DFT results

When Pt3 Rh1 (space group #187) is calculated with HSE06 (remark: doubtful: it includes the strain energy of another functional's geometry), the enthalpy of formation is 0.05 eV/atom.
When a random alloy of Zr3Si0.25As0.75 (space group P42/n) is calculated with r2SCAN, the enthalpy of formation is -0.78 eV/atom.
When Nb3 Ni2 (space group #139) is calculated with LDA (remark: doubtful: it includes the strain energy of another functional's geometry), the enthalpy of formation is -0.11 eV/atom.
When Ag1 F11 Pt2 (space group #140) is calculated with r2SCAN, the enthalpy of formation is -1.35 eV/atom.
When Ni5GaP (space group P4/mmm) is calculated with HSE06, the enthalpy of formation is -0.48 eV/atom.
When quadruple perovskite CeCu₃Fe₄O₁₂ is calculated with r2SCAN+U, the enthalpy of formation is -1.64 eV/atom.
When Hf2SnP (space group R3m) is calculated with r2SCAN, the enthalpy of formation is -0.86 eV/atom.
We ran PBEsol on Cr1 Mo2 N4 Ti1 (space group #74) and found that its enthalpy of formation is -0.79 eV/atom.